Calculated properties

Ba3Mn4Zn4As4Te5 in P42/mmc | r²SCAN+rVV10 | magnetic moment 0.00 μB/atom
Ta4Mo3Cr in #123 | r2SCAN meta-GGA | magnetic moment 0.09 μB/atom
CdZnSi2P4 in #82 | r2SCAN meta-GGA | magnetic moment 0.00 μB/atom
RbAgCrTe3 in #11 | r²SCAN+rVV10 | magnetic moment 0.46 μB/atom